formula, symmetry, system, functional, result, experiment
Fe3Co9Si4, I4/mmm, -, r2SCAN, compression modulus 238 GPa, -
BaO (100)/CdTe (110), -, -, r²SCAN+rVV10 with HSE06 band edges, valence band lineup (BaO measured from CdTe) -0.66 eV; conduction band lineup (BaO measured from CdTe) 1.28 eV, -
BaSnGe3O9, P-6c2, CB electrons, HSE06 + spin-orbit coupling, maximum S²σ/τ at 300 K 2.6 ×10¹⁰ W/(m K² s); maximum S²σ/τ at 600 K 7.0 ×10¹⁰ W/(m K² s); maximum S²σ/τ at 900 K 13 ×10¹⁰ W/(m K² s), -
36H-silicon carbide, P3m1, -, DD-RSH-CAM, calculated bandgap 2.92 eV, "SiC (4H, P63mc): band gap = 3.23 eV (indirect)"
Al2SnS4, Cccm, hole-type charge carriers, HSE06 + spin-orbit coupling, maximum S²σ/τ at 300 K 8.3 ×10¹⁰ W/(m K² s); maximum S²σ/τ at 600 K 20 ×10¹⁰ W/(m K² s); maximum S²σ/τ at 900 K 30 ×10¹⁰ W/(m K² s), -
Ba4Al, I4/m, on the lattice of Ba4Ga, PET-OMAD-S (machine-learned potential), compression modulus 10 GPa, -
Y2Sc2GaN5, R-3m, "neutral Sc interstitial, 30-atom cell", r²SCAN+rVV10, calculated widest DOS gap near the Fermi level E_F 0.623 eV; calculated energy gap between occupied and unoccupied states 0.000 eV, -
Hf2PtSi2, C2/m, on the lattice of Hf2NiSi2, PET-OMat-S (machine-learned potential), G_Hill 89.53 GPa; VRH-averaged elastic modulus E 238.2 GPa; ν (Hill average) 0.330; longitudinal wave velocity of the polycrystalline aggregate 5.230 km/s; polycrystalline shear wave velocity 2.632 km/s; Debye temperature derived from elastic moduli 351.4 K, -